Simulation summary

## SnFeMn$_{2}$ (F-43m)
PET-OMat-S (machine-learned potential) results
lowest optical phonon at the zone centre (negative if imaginary): 189.6 cm⁻¹

## Ba3Zn9In2 (Immm)
DFT (r2SCAN) results
volume: 23 Å³ per atom

## AlGa$_{2}$AuBa (I-4m2)
PET-MAD-S 1.6 (machine-learned potential) results
lowest optical phonon at the zone centre (negative if imaginary): 34.74 cm⁻¹

## MnCu$_{2}$Cl$_{5}$ (Cm)
r2SCAN+U+rVV10 results
volume: 23 Å³ per atom

## Cs2LiNp3O12 (R-3m)
hybrid DFT (HSE06) results
theoretical least direct gap: 2.74 eV
theoretical band gap with spin-orbit coupling: 2.30 eV
theoretical least direct gap with spin-orbit coupling: 2.30 eV

## Rb$_{3}$AsSe$_{4}$ (Pnma)
r2SCAN+rVV10 results
nearest neighbours (As–Se): 2.32 Å
nearest neighbours (Rb–Se): 3.34 Å

## PbGe$_{3}$Br$_{8}$ (R-3m)
r2SCAN+rVV10 shifted to the HSE06 gap results
onset of direct absorption at 1 per μm: 3.22 eV
theoretical onset above band gap: 0.26 eV
onset of direct absorption at 10 per μm: 3.84 eV
direct absorption at 589 nm: 0.00 per μm
efficiency of an ideal solar cell 0.5 μm thick by direct absorption: 3.0 %

## Ag$_{2}$CeBr$_{8}$ (C2/m)
r2SCAN+rVV10 results
energy above hull: 59 meV/atom
cohesive energy: 2.96 eV/atom
density: 4.50 g/cm³

## LuTc/a-SiO$_{2}$ interface
r2SCAN with HSE06 band edges results
remark: a learned potential made the glass; doubtful
hole barrier: 5.797 eV

## CrAg$_{2}$F$_{7}$ (C2/c)
r2SCAN+U results
elastic constant (C11): 172 GPa
elastic constant (C12): 73.1 GPa
elastic constant (C13): 31.4 GPa
elastic constant (C22): 111 GPa
elastic constant (C23): 33.2 GPa
elastic constant (C33): 76.0 GPa

## La2Cd4Zn2GaSn (C222)
DFT (r2SCAN) results
volume: 24 Å³ per atom

## amorphous 39.5MgO·19.1Al$_{2}$O$_{3}$·33.1SiO$_{2}$·8.3B$_{2}$O$_{3}$
r2SCAN+rVV10 results
remark: a learned potential made the glass
density: 2.720 g/cm³
Young's modulus: 95.551 GPa
mean coordination of the cations: 4.248
mean bond length: 1.804 Å
formation energy: -2.991 eV/atom

## C$_{4}$H$_{14}$MgN$_{2}$O$_{10}$P$_{2}$ (P2$_{1}$)
r2SCAN+rVV10 results
electron mass (along b): 18 m_e
electron mass (normal to the bc plane): 26 m_e

## GaPdU (P-62m)
DFT-PBEsol results
net moment: 0.7 μB per atom

## Pd$_{2}$MgLaP$_{2}$ (P-3m1)
DFT (r2SCAN) results
remark: metallic, and in good metals electrons carry most of the heat
electronic thermal conductivity by Wiedemann Franz at 300 K: 15 W/(m K)
bulk over shear modulus: 3.23
longitudinal sound speed: 4.53 km/s
transverse sound speed: 2.12 km/s
mean sound speed: 2.39 km/s
Debye temperature: 269 K
minimum lattice thermal conductivity: 0.70 W/(m K)

## Ga$_{3}$AgFe$_{2}$ (P4/mmm), spins alternating (110) planes
PBEsol+SOC results
theoretical band gap: 0.0 eV

## Mg$_{3}$BN$_{3}$ (magnesium boron nitride) (P4/mmm), -1% biaxial strain in the (001) plane
DFT (r2SCAN) results
energy relative to the unstrained cell: 2.231 meV/atom
mean in-plane stress, positive in tension: -3.164 GPa

## Zn$_{6}$Au$_{2}$Rh (C2/m)
DFT (r2SCAN) results
reflectance (450 nm): 60 %
reflectance (550 nm): 57 %
reflectance (633 nm): 57 %
reflectance (650 nm): 58 %

## Fe3Ge2O8 (C2/m)
r2SCAN+U results
net moment: 0.0 μB per atom

## InTlBa$_{2}$Br$_{5}$Cl (P1)
evGW@r2SCAN results
theoretical smallest direct gap: 6.064 eV

## Al$_{2}$W (Cmcm), at 6 GPa
DFT (r2SCAN) results
longest distance from W to its first shell of neighbours: 3.076 Å
change in volume: -3.257 %

## perovskite TiNdO$_{3}$
r2SCAN+U results
vibrational free energy (50 K): 59 meV/atom
vibrational free energy (100 K): 58 meV/atom
vibrational free energy (200 K): 48 meV/atom
vibrational free energy (298 K): 31 meV/atom
vibrational free energy (600 K): -59 meV/atom
vibrational free energy (1000 K): -236 meV/atom

## monoclinic Lu2O3 (C2/m), neutral Li interstitial, 30-atom cell, Lu-rich
MACE-MPA-0+D3(BJ) (machine-learned potential) results
defect formation energy: 0.2 eV

## CoFe$_{3}$ (P4/nmm)
DFT (r2SCAN) results
volume: 12 Å³ per atom